Simulation summary

compound  symmetry  system  method  remark  result
magnesium mercury cadmium selenide MgHg2Cd2Se5  #119  Cd vacancy (V_{Cd})  r2SCAN+rVV10 with HSE06 band edges  -  (+2/-1) charge transition level above the VBM 0.34 eV; (+2/-1) charge transition level below the CBM 0.64 eV; (-1/-2) charge transition level above the VBM 0.47 eV; (-1/-2) charge transition level below the CBM 0.51 eV
barium bismuth oxide BaBi2O6  #162  substitutional Co impurity at the Bi site (Co_{Bi})  r2SCAN with HSE06 band edges  further charges may be stable  (+1/0) charge transition level above the VBM 1.16 eV; (+1/0) charge transition level below the CBM 1.65 eV; (0/-1) charge transition level above the VBM 2.14 eV; (0/-1) charge transition level below the CBM 0.68 eV
M'-YTaO4  P2/c  interstitial H  r2SCAN with HSE06 band edges  -  (+1/-1) charge transition level above the VBM 4.07 eV; (+1/-1) charge transition level below the CBM 1.60 eV
calcium copper sulfide CaCu2S2  #164  substitutional Mg impurity at the Cu site (Mg_{Cu})  HSE  -  (+1/0) charge transition level above the VBM 2.40 eV; (+1/0) charge transition level below the CBM 0.02 eV
yttrium nickel antimonide YNiSb  #216  Y vacancy (V_{Y})  r2SCAN with HSE06 band edges  -  (0/-1) charge transition level above the VBM 0.13 eV; (0/-1) charge transition level below the CBM 0.31 eV; (-1/-2) charge transition level above the VBM 0.31 eV; (-1/-2) charge transition level below the CBM 0.13 eV
Ag4CdSi2S7  #9  substitutional Li impurity at the Cd site (Li_{Cd})  r2SCAN with HSE06 band edges  -  (0/-1) charge transition level above the VBM 0.18 eV; (0/-1) charge transition level below the CBM 2.20 eV
strontium lanthanum gallium oxide SrLaGa3O7  #35  interstitial H (H_{i})  HSE  -  (+1/-1) charge transition level above the VBM 3.87 eV; (+1/-1) charge transition level below the CBM 1.17 eV
barium gallium oxide Ba2Ga6O11  #58  interstitial O (O_{i})  DD-RSH-CAM  further charges may be stable  (0/-2) charge transition level above the VBM 4.15 eV; (0/-2) charge transition level below the CBM 2.12 eV
Ag2AlBS4  #82  substitutional Mg impurity at the Al site (Mg_{Al})  r2SCAN with HSE06 band edges  -  (0/-1) charge transition level above the VBM 0.24 eV; (0/-1) charge transition level below the CBM 2.99 eV
Sr2P6O17  P21  Cl on O's site, site 2a at 0.46 0.52 0.56  r2SCAN with HSE06 band edges  -  (+1/-1) charge transition level above the VBM 4.26 eV; (+1/-1) charge transition level below the CBM 3.23 eV
ZrS3  P21/m  Br on S's site, site 2e at 0.74 0.25 0.45  r2SCAN+rVV10 with HSE06 band edges  further charges may be stable  (+1/0) charge transition level above the VBM 1.86 eV; (+1/0) charge transition level below the CBM 0.12 eV
Cs2RbGe2Br7  #12  interstitial Ge (Ge_{i})  r2SCAN+rVV10 with HSE06 band edges  further charges may be stable  (+2/+1) charge transition level above the VBM 0.65 eV; (+2/+1) charge transition level below the CBM 1.12 eV; (+1/0) charge transition level above the VBM 0.76 eV; (+1/0) charge transition level below the CBM 1.01 eV
GeSiS3  #14  substitutional F impurity at the S site (F_{S}), site 4e at 0.05 0.66 0.9  HSE  -  (+1/-1) charge transition level above the VBM 2.09 eV; (+1/-1) charge transition level below the CBM 0.81 eV
indium gallium phosphide In3GaP4  #215  substitutional Mg impurity at the In site (Mg_{In})  HSE  -  (0/-1) charge transition level above the VBM 0.05 eV; (0/-1) charge transition level below the CBM 1.52 eV
rubidium sodium sulfide RbNaS  #129  interstitial S (S_{i})  DD-RSH-CAM  -  (+2/0) charge transition level above the VBM 1.01 eV; (+2/0) charge transition level below the CBM 3.76 eV; (0/-2) charge transition level above the VBM 4.23 eV; (0/-2) charge transition level below the CBM 0.53 eV
Sr3GeO5  P4/ncc  O vacancy, site 4c at 0.25 0.25 0.21  DD-RSH-CAM  further charges may be stable  (+2/+1) charge transition level above the VBM 3.92 eV; (+2/+1) charge transition level below the CBM 2.39 eV; (+1/0) charge transition level above the VBM 5.15 eV; (+1/0) charge transition level below the CBM 1.16 eV
β-Ga2O3  -  Be-Be pair (Be_{Ga}–Be_{Ga})  PBE0  the host may rearrange around Be_Ga–Be_Ga(+1)  (+1/0) charge transition level above the VBM 1.28 eV
indium gallium zinc oxide InGaZnO4  #10  substitutional W impurity at the In site (W_{In}), an ordered alloy  r²SCAN  -  (+2/+1) charge transition level above the VBM 1.79 eV
1T-HfS2  -  substitutional Dy impurity at the Hf site (Dy_{Hf})  HSE  4f levels left out  (0/-1) charge transition level above the VBM 0.03 eV; (0/-1) charge transition level below the CBM 1.83 eV
magnesium zinc oxide Mg3ZnO4  #8  substitutional N impurity at the O site (N_{O}), site 2a at 0.3 0 0.3  r2SCAN with HSE06 band edges  -  (0/-1) charge transition level above the VBM 2.53 eV; (0/-1) charge transition level below the CBM 1.79 eV
Rb2Cd(SeO3)2  R-3m  O vacancy  HSE  further charges may be stable  (+2/+1) charge transition level above the VBM 1.05 eV; (+2/+1) charge transition level below the CBM 4.40 eV; (+1/0) charge transition level above the VBM 2.29 eV; (+1/0) charge transition level below the CBM 3.16 eV; (0/-2) charge transition level above the VBM 4.77 eV; (0/-2) charge transition level below the CBM 0.68 eV
hafnium zirconium oxide HfZrO4  #4  substitutional B impurity at the Zr site (B_{Zr})  DD-RSH-CAM  -  (0/-1) charge transition level above the VBM 2.06 eV; (0/-1) charge transition level below the CBM 4.68 eV
Ag2HgGeTe2S2  C2  Ge vacancy  r2SCAN+rVV10 with HSE06 band edges  -  (+2/0) charge transition level above the VBM 0.37 eV; (+2/0) charge transition level below the CBM 0.49 eV; (0/-1) charge transition level above the VBM 0.83 eV; (0/-1) charge transition level below the CBM 0.03 eV
2H-MoS2  #194  C-F pair (C_{S}–F_{S})  r²SCAN  at or just beyond a band edge in HSE06  (+1/0) charge transition level above the VBM -0.14 eV
K2UO4  I4/mmm  Ta on U's site  r2SCAN with HSE06 band edges  -  (0/-1) charge transition level above the VBM 1.55 eV; (0/-1) charge transition level below the CBM 2.37 eV
Cu2MgGeTe4  #121  substitutional Li impurity at the Mg site (Li_{Mg})  HSE  -  (0/-1) charge transition level above the VBM 0.05 eV; (0/-1) charge transition level below the CBM 0.83 eV
CaTiTeO6  #149  Ti antisite on the Te site (Ti_{Te})  HSE  -  (0/-2) charge transition level above the VBM 1.75 eV; (0/-2) charge transition level below the CBM 2.55 eV
Rb2SbB3O8  P21/c  F on O's site, site 4e at 0.05 0.65 0.71  r2SCAN with HSE06 band edges  -  (+1/-1) charge transition level above the VBM 3.64 eV; (+1/-1) charge transition level below the CBM 2.03 eV
CsSm(CO3)2  C2/c  Hf on Sm's site  HSE  further charges may be stable; 4f levels left out  (+1/0) charge transition level above the VBM 5.00 eV; (+1/0) charge transition level below the CBM 1.04 eV
sodium thulium indium selenide Na3Tm2InSe6  #12  In vacancy (V_{In})  r2SCAN+rVV10 with HSE06 band edges  further charges may be stable; 4f levels left out  (+3/+2) charge transition level above the VBM 0.19 eV; (+3/+2) charge transition level below the CBM 2.01 eV; (+2/+1) charge transition level above the VBM 0.24 eV; (+2/+1) charge transition level below the CBM 1.97 eV; (+1/-2) charge transition level above the VBM 0.82 eV; (+1/-2) charge transition level below the CBM 1.38 eV
tungsten molybdenum oxide WMoO6  #38  substitutional Sm impurity at the W site (Sm_{W})  DD-RSH-CAM  4f levels left out  (+1/0) charge transition level above the VBM 0.14 eV; (+1/0) charge transition level below the CBM 3.50 eV
gamma-Mg2GeO4  -  Mg vacancy (V_{Mg})  r2SCAN with HSE06 band edges  further charges may be stable  (-1/-2) charge transition level above the VBM 2.49 eV; (-1/-2) charge transition level below the CBM 2.73 eV